Calculated properties

With r2SCAN meta-GGA, we obtain for ordered Hf<sub>0.5</sub>Zr<sub>1.5</sub>Ag (P4mm) a density of states within about 0.2 eV of the Fermi level of 0.503 states/eV per atom.
With r2SCAN meta-GGA, we obtain for Be<sub>2</sub>(BO<sub>3</sub>)I (R-3c) an energy above hull of 0.0 meV/atom, a cohesive energy of 5.75 eV/atom, a density of 3.31 g/cm³ and a formation energy with spin-orbit coupling of -2.381 eV/atom.
With HSE06 with spin–orbit coupling, we obtain for hole transport in orthorhombic potassium tetrathioantimonate a Seebeck coefficient at 900 K (doping 1e+18 per cm³) of 778 μV/K, a Seebeck coefficient at 900 K (doping 1e+19 per cm³) of 579 μV/K, a Seebeck coefficient at 900 K (doping 1e+20 per cm³) of 382 μV/K and a Seebeck coefficient at 900 K (doping 1e+21 per cm³) of 190 μV/K.
With r2SCAN meta-GGA, we obtain for Rb2SiO3 (P63/m) an energy of formation of -2.33 eV per atom. Measurements on Rb2SiO3 (phase not stated) find a formation enthalpy of -366.38 kcal/mol (298 K).